{"formula": "WRh6Zn5", "sg": "Cmmm, orthorhombic", "xc": "DFT-r2SCAN", "unit-cell volume [Å³]": 326.2, "number of formula units Z": 2}